Computed values

- C10H20O4 (P-1): r2SCAN+rVV10 volume of the unit cell 518.8 Å³, number of atoms in the cell 68, volume per atom 7.630 Å³
- WO2 (tungsten dioxide) (Pbcn): r²SCAN volume of the unit cell (Z = 4) 131.9 Å³